First-principles data

NbGaSb (space group P4/nmm, tetragonal) by r2SCAN meta-GGA => plasma frequency 3.80 eV, rms Fermi velocity 5.02 ×10⁵ m/s, resistivity times mean free path 17.8 ×10⁻¹⁶ Ω m², lowest plasma frequency 2.08 eV, highest plasma frequency 4.42 eV, resistivity times mean free path along best axis 13.4 ×10⁻¹⁶ Ω m²
Mg2Pd3Al5 (space group Cmc21, orthorhombic) by r2SCAN meta-GGA => plasma frequency 4.40 eV, rms Fermi velocity 6.39 ×10⁵ m/s, resistivity times mean free path 17.3 ×10⁻¹⁶ Ω m², lowest plasma frequency 3.15 eV, highest plasma frequency 5.42 eV, resistivity times mean free path along best axis 12.1 ×10⁻¹⁶ Ω m²
Ca2FeZnN (space group P4/mmm) by r2SCAN meta-GGA => plasma frequency 3.14 eV, rms Fermi velocity 4.14 ×10⁵ m/s, resistivity times mean free path 22.4 ×10⁻¹⁶ Ω m², lowest plasma frequency 2.51 eV, highest plasma frequency 4.12 eV, resistivity times mean free path along best axis 15.5 ×10⁻¹⁶ Ω m²
NiZn2Al (space group P63/mmc, hexagonal) by r2SCAN meta-GGA => plasma frequency 6.53 eV, rms Fermi velocity 9.82 ×10⁵ m/s, resistivity times mean free path 11.6 ×10⁻¹⁶ Ω m², lowest plasma frequency 5.62 eV, highest plasma frequency 6.95 eV, resistivity times mean free path along best axis 10.6 ×10⁻¹⁶ Ω m²
Sn3Bi2 (space group Immm) by r²SCAN+rVV10 => plasma frequency 7.08 eV, rms Fermi velocity 10.6 ×10⁵ m/s, resistivity times mean free path 11.1 ×10⁻¹⁶ Ω m², lowest plasma frequency 5.68 eV, highest plasma frequency 8.29 eV, resistivity times mean free path along best axis 8.46 ×10⁻¹⁶ Ω m²
Ti2MnFeIr2Al2 (space group P-4m2) by r2SCAN meta-GGA => plasma frequency 3.04 eV, rms Fermi velocity 3.20 ×10⁵ m/s, resistivity times mean free path 18.5 ×10⁻¹⁶ Ω m², lowest plasma frequency 2.86 eV, highest plasma frequency 3.36 eV, resistivity times mean free path along best axis 15.9 ×10⁻¹⁶ Ω m²
Au4ZnIn (space group Imma) by r2SCAN meta-GGA => plasma frequency 7.45 eV, rms Fermi velocity 11.7 ×10⁵ m/s, resistivity times mean free path 10.7 ×10⁻¹⁶ Ω m², lowest plasma frequency 7.03 eV, highest plasma frequency 8.20 eV, resistivity times mean free path along best axis 8.89 ×10⁻¹⁶ Ω m²
V4Ni5Rh4 (space group I4/m, tetragonal) by r2SCAN meta-GGA => plasma frequency 2.26 eV, rms Fermi velocity 1.54 ×10⁵ m/s, resistivity times mean free path 16.6 ×10⁻¹⁶ Ω m², lowest plasma frequency 2.08 eV, highest plasma frequency 2.59 eV, resistivity times mean free path along best axis 12.2 ×10⁻¹⁶ Ω m²
BaAg3Te3 (space group P63/m, hexagonal) by r²SCAN+rVV10 => plasma frequency 1.87 eV, rms Fermi velocity 2.69 ×10⁵ m/s, resistivity times mean free path 39.6 ×10⁻¹⁶ Ω m², lowest plasma frequency 1.54 eV, highest plasma frequency 2.41 eV, resistivity times mean free path along best axis 24.2 ×10⁻¹⁶ Ω m²
CaPd2Zn4 (space group P42/mnm, tetragonal) by r2SCAN meta-GGA => plasma frequency 6.25 eV, rms Fermi velocity 9.31 ×10⁵ m/s, resistivity times mean free path 12.1 ×10⁻¹⁶ Ω m², lowest plasma frequency 5.64 eV, highest plasma frequency 7.32 eV, resistivity times mean free path along best axis 8.79 ×10⁻¹⁶ Ω m²
Mg2Ag7In2 (space group Imm2, orthorhombic) by r2SCAN meta-GGA => plasma frequency 5.81 eV, rms Fermi velocity 9.49 ×10⁵ m/s, resistivity times mean free path 14.7 ×10⁻¹⁶ Ω m², lowest plasma frequency 4.88 eV, highest plasma frequency 6.85 eV, resistivity times mean free path along best axis 11.2 ×10⁻¹⁶ Ω m²
La3PtAg (space group C2/m, monoclinic) by r2SCAN meta-GGA => plasma frequency 2.44 eV, rms Fermi velocity 2.94 ×10⁵ m/s, resistivity times mean free path 26.5 ×10⁻¹⁶ Ω m², lowest plasma frequency 1.93 eV, highest plasma frequency 2.69 eV, resistivity times mean free path along best axis 22.6 ×10⁻¹⁶ Ω m²